First-principles data

With r2SCAN+rVV10, we obtain for Ba$_2$BiSb (Amm2) a sunlight absorbed by an opaque piece of 65 %, a daylight through a 10 nm film of 34 %, a width of hyperbolic range of 0.20 eV and a mean interband ε2 from 800 to 2500 nm of 3.5.
Calculations on Ca$_3$Au$_2$Zn$_2$As$_4$ (P-3m1) with r2SCAN yield a sunlight absorbed by an opaque piece of 62 %, a daylight through a 10 nm film of 30 %, a width of hyperbolic range of 0.00 eV and a mean interband ε2 from 800 to 2500 nm of 6.0.
Calculations on tsumoite (BiTe) with r2SCAN+rVV10 yield a sunlight absorbed by an opaque piece of 37 %, a daylight through a 10 nm film of 6 %, a width of hyperbolic range of 0.00 eV and a mean interband ε2 from 800 to 2500 nm of 22.
With r2SCAN+rVV10, we obtain for Pb2Bi2Te5 (P-3m1) a sunlight absorbed by an opaque piece of 43 %, a daylight through a 10 nm film of 12 %, a width of hyperbolic range of 0.00 eV and a mean interband ε2 from 800 to 2500 nm of 23.